DFT results

Formula & Space group & Case & Theory & Frequency below which phonons contribute 50% of κL [1/cm] & Frequency below which phonons contribute 90% of κL [1/cm] \\
\hline
Ca3 Si2 Sr1 & Pmc21 & T/K = 300 & DFT (r2SCAN) & 49 & 175 \\
Mo3 O8 Zn2 & P63mc & T/K = 300 & r²SCAN+U & 70 & 127 \\